Calculated properties

formula  symmetry  method  mean intraband plasma frequency [eV]
orthorhombic CuTa4Te4  Pbam, No. 55  r2SCAN, from the Fermi surface  2.03
hexagonal InS2Ti  P6_3/mmc, No. 194  r2SCAN, from the Fermi surface  4.08
monoclinic Cs2MoRu2Ta3Te6  Pm, No. 6  r2SCAN, from the Fermi surface  0.90
hexagonal Al5La  P6/mmm, No. 191  r2SCAN, from the Fermi surface  5.88
hexagonal ScTe  P6_3/mmc, No. 194  r2SCAN+rVV10, from the Fermi surface  2.33
tetragonal AlGe2N4  I-42d, No. 122  r2SCAN, from the Fermi surface  2.28